1T-vanadium(IV) sulfide (P3̄m1), neutral vanadium vacancy (Vac_V), V-rich | r2SCAN+rVV10 | E_form: 4.53 eV
Ba2GaNbO6 (Fm-3m), +3% biaxial strain in the (111) plane | HSE06+BSE | binding energy of the first direct exciton: 0.732 eV | BSE refractive index at 589 nm: 2.297
barium magnesium niobium oxide (P3̄m1) | r2SCAN meta-GGA | temperature coefficient of the valence band edge at 300 K (fixed lattice): 0.32 meV/K | zero-point renormalization of the valence band maximum at fixed lattice parameters: 266 meV | electron–phonon renormalisation of the valence band maximum at 300 K with fixed lattice parameters: 311 meV
Al₂Ir₃Zr (P4/mmm) | r2SCAN meta-GGA | real dielectric function ε_1(633 nm): 11 | imaginary permittivity ε″ at 633 nm: 14
L10 NiPt | DFT-LDA | calculated E_g: 0.00 eV; vs experiment: Pt0.5Ni0.5 (alloy, disordered fcc, Fm-3m): band gap = 0 eV (a metal, no gap)
CrSrTl₂Cl₆ (P1̄) | r2SCAN + SOC | local orbital moment on Cr with [0.41 0.43 1] as the spin quantisation axis: -0.031 Bohr magnetons
TlMgO₆I (P312) | SCAN | volume per atom: 12.1 Å³/atom
AlAuBa (P4/nmm) | r2SCAN meta-GGA | reflectance at a wavelength of 450 nm: 59 % | reflectance at a wavelength of 550 nm: 57 % | reflectance at a wavelength of 633 nm: 55 % | reflectance at a wavelength of 650 nm: 55 %
Bi₂GaBa (C2/c) | r2SCAN+rVV10 | avg. Im ε_inter for λ from 800 to 2500 nm: 18
cubic strontium titanium oxide (Pm3̄m), neutral Sr vacancy (VSr), Sr-rich | r2SCAN meta-GGA | unrelaxed defect formation energy: 10.34 eV | Δμ_tot: 0.0 Bohr magnetons
MgTaNi2 (P4/mmm) | PET-OMAD-S (machine-learned potential) | bulk modulus B_0: 105 GPa
Tl3(HSeO4)(SeO4) (Cm) | r2SCAN shifted to the HSE06 gap | zero-frequency electronic refractive index: 1.91 | optical dielectric constant: 3.65 | index of refraction at 589 nm: 1.95 | Δn (long-wavelength limit): 0.054 | birefringence at 589 nm: 0.058 | Abbe number V_d: 29
SnCa₃H₂ (Cmcm) | r2SCAN meta-GGA | low-frequency dielectric constant: 23.0
ZrCuKS₃ (Cmcm) | r2SCAN meta-GGA | bulk modulus B_0: 44 GPa
Zn₂Cr₄CN (P3̄m1) | r2SCAN meta-GGA | formation energy from the elements: -0.17 eV/atom
Sr₂ZnPdO₅ (Cmc2₁), Nd replacing Pd | r2SCAN with HSE06 band edges (remark: further charges may be stable; 4f levels left out) | (0/-1) level relative to the valence band maximum: 0.30 eV | (0/-1) level's depth below the conduction band minimum: 1.62 eV